Calculated properties

MACE-MPA-0 (machine-learned potential) gives Sr2ZnMoO6 (Fm-3m, no. 225) a unit-cell volume of 518.4 Å³ and a number of formula units Z of 4.
DFT (r2SCAN) gives Ir2Si3 (C2/c, no. 15) a unit-cell volume (80 atoms) of 1166 Å³.